Calculated properties

| crystal | symmetry | functional | hull distance [meV/atom] | crystal binding energy relative to isolated atoms [eV atom⁻¹] | Fermi-level density of states [per eV per atom] | bare linear specific-heat coefficient γb [mJ/(mol K²)] | theoretical density [g/cm^3] | spin-orbit-corrected formation energy per atom [eV atom⁻¹] |
|---|---|---|---|---|---|---|---|---|
| Zr10AlSnSb4 | I422 | r2SCAN | 0.0 | 5.38 | 0.59 | 22.2 | 7.32 | -0.757 |